Computed values

According to r²SCAN+SOC, epsilon-Cu3Sn (Pmmn) (-0.8% biaxial strain in the (001) plane) has a DOS within ~0.2 eV of E_F of 0.259 states/eV per atom, an E(ε) − E(0) of 0.951 meV atom⁻¹ and an average in-plane stress (σ_xx + σ_yy)/2 (tensile > 0) of -1.214 GPa.
According to DFT-HSE06, the B_Si-C_N associate in sinoite (Si2N2O) (remark: B_Si–C_N can rearrange into a lower defect) has a binding energy E_b (energy released on pairing) for (B_Si–C_N)[0] from B_Si[0] + C_N[0] of 0.70 eV, a binding energy E_b (energy released on pairing) for (B_Si–C_N)[-1] from B_Si[-1] + C_N[0] of 0.32 eV and a binding energy E_b (energy released on pairing) for (B_Si–C_N)[-2] from B_Si[-1] + C_N[-1] of -1.10 eV.
At the DFT-HSE06 level, Tl2AgICl6 (#12) shows a computed bandgap energy of 1.62 eV.
According to r²SCAN and r²SCAN+rVV10, ordered Cd0.8Zn0.2Te (#160) (remark: signs depend on the cell's orientation) has an electro-optic tensor element r33 of 6.45 pm/V, an electro-optic tensor element r22 of -4.19 pm/V, an electro-optic tensor element r51 of -2.89 pm/V and an electro-optic tensor element r13 of -2.77 pm/V.
At the DFT-PBEsol level, ordered Ge0.75Si0.25O2 (#65) shows an atomic volume of 9.0 Å³ per atom.
At the r²SCAN with spin–orbit coupling level, Zr2Ni2GaBi (#122) (remark: The undoped crystal's own electrons and holes change the coefficient by 10 μV/K or more up to 10¹⁹ per cm³ at 600 K and up to 10²⁰ at 900 K, and the second set's often at heavier doping and lower temperature too. Those values, of which some even have their sign reversed, hang on the gap, and on giving electrons and holes the same relaxation time. HSE06 gives these bands a gap of 0.60 eV) shows a 300 K thermoelectric power (TEP) without doping of -328 uV/K, a 600 K thermoelectric power (TEP) without doping of -210 uV/K and a 900 K thermoelectric power (TEP) without doping of -202 uV/K.
According to GFN1-xTB (tight binding), PbGeSi4N8 (#82) (shear strain of +4.5% between the [100] and [001] directions) has an E(ε) − E(0) of 6.806 meV atom⁻¹ and a shear component of the stress tensor of 4.150 GPa.
At the r²SCAN+rVV10 level, a (120)-oriented surface of ordered In0.5Al0.5N (#33) shows a surface formation energy of 2.08 J m⁻².